Computed values

- Ta2SiC (space group P4/mmm): r2SCAN conventional cell volume (4 atoms) 55.93 Å³
- Li₃AgGe (space group P-6m2): r2SCAN+rVV10 cell volume (Z = 1) 91.80 Å³, volume per atom 18.36 Å³
- BaCaPb₄ (space group Pnma): PBEsol unit cell volume 777.1 Å³, number of formula units Z 4
- Na₃Sc₂InS₆ (space group C2/m): r2SCAN unit cell volume 490.6 Å³, number of atoms in the cell 24
- MgCdS₂ (space group P3m1): LDA unit cell volume 91.46 Å³, number of formula units Z 1
- CdSc₃Ag₂ (space group P4/mmm): OFR2 unit-cell volume 120.5 Å³, number of atoms in the cell 6, volume per atom 20.09 Å³
- ZnTeF₆ (space group R-3): r2SCAN+rVV10 cell volume (hexagonal axes, Z = 3) 325.7 Å³
- PtRh (space group R-3m): PBEsol unit cell volume (hexagonal axes) 85.64 Å³, number of atoms in the cell 6
- Mg₂SiSe₄ (space group Fd-3m): PBEsol volume of the unit cell 1230 Å³, number of formula units Z 8
- Mg₂Zn₃Se₅ (space group R3m): r2SCAN volume of the conventional unit cell (hexagonal axes, 30 atoms) 723.4 Å³
- NaLi₃H₈N₄ (space group C2): PBEsol unit cell volume 282.6 Å³, number of atoms in the cell 32
- C15 ZrNi₂: PW91 unit cell volume (24 atoms) 337.6 Å³
- InSb₃O₆ (space group Ia-3): r2SCAN+rVV10 cell volume (80 atoms) 1334 Å³, volume per atom 16.68 Å³
- wurtzite CdS (space group P63mc): PBE volume of the unit cell (4 atoms) 103.7 Å³
- Th2Ge3Te (space group Ama2): r2SCAN volume of the conventional unit cell 613.4 Å³, number of formula units Z 4
- MgBeMn₂Ga₃AlMo₃O₁₆ (space group P3m1): HSE06 cell volume 282.4 Å³, number of formula units Z 1, volume per atom 10.46 Å³
- K₂MgP₂S₆ (space group P2₁/c): r2SCAN+rVV10 conventional cell volume 534.2 Å³, number of atoms in the cell 22
- ZnAl₂GeSb₄ (space group I-4): r2SCAN+rVV10 volume of the conventional unit cell 458.4 Å³, number of formula units Z 2
- NeCaF₂ (space group Fm-3m): r2SCAN unit-cell volume 184.2 Å³, number of formula units Z 4, volume per atom 11.51 Å³
- Y₃FeNi (space group C2/m): LDA volume of the conventional unit cell 416.4 Å³, number of atoms in the cell 20, volume per atom 20.82 Å³
- Ruddlesden-Popper Ba₂ZrO₄: r2SCAN unit cell volume (Z = 2) 237.2 Å³
- Zr₂WGe₆ (space group C222): r2SCAN+SOC cell volume 305.0 Å³, number of atoms in the cell 18
- CoNi₃Pt₂ (space group C2/m): r2SCAN unit cell volume (Z = 2) 150.4 Å³
- HfIrSi2 (space group Pmma): SevenNet-l3i5 (machine-learned potential) (remark: doubtful: it relaxed to a cell whose proportions differ from the given one's by over 8%) volume of the conventional unit cell 132.2 Å³, number of atoms in the cell 8
- vacancy-ordered double perovskite cesium hexachloroplatinate: PET-MAD-S 1.6 (machine-learned potential) unit cell volume 1104 Å³, number of atoms in the cell 36
- CuHgCr₄S₈ (space group F-43m): r2SCAN volume of the conventional unit cell (56 atoms) 1023 Å³
- NiSeS₅F₂ (space group P1): LDA volume of the conventional unit cell (Z = 1) 152.2 Å³
- Ca₂Zn₂Al (space group Immm): LDA unit cell volume (10 atoms) 213.7 Å³
- SnSiO₄ (space group F-43m): r2SCAN cell volume V (24 atoms) 533.9 Å³, volume per atom 22.25 Å³
- InGaS₂ (space group R3m): vdW-DF-cx conventional cell volume (hexagonal axes) 288.8 Å³, number of formula units Z 3
- Zr₃Co₂Ag (space group P4/mmm): LDA unit cell volume (Z = 1) 97.58 Å³
- ErRu2In (space group Fm-3m): r2SCAN volume of the unit cell (Z = 4) 280.0 Å³